First-principles data

With HSE06 hybrid DFT, we obtain for a Ti atom occupying a Cd lattice site in wurtzite cadmium selenide an ε(2+/+) − Ev of 0.40 eV, an Ec − ε(2+/+) of 1.18 eV, an ε(+/0) − Ev of 1.46 eV and an Ec − ε(+/0) of 0.12 eV. Measurements on CdSe (P63mc) find a defect level above the valence band of 1.69 eV (for Ti, donor (0/+), substitutional on cation site).

Calculations on Si on C's site in C22H14 (P21) (site 2a at 0.45 0.62 0.85) with DD-RSH-CAM yield an ε(0/-) − Ev of 3.61 eV and an Ec − ε(0/-) of 0.36 eV.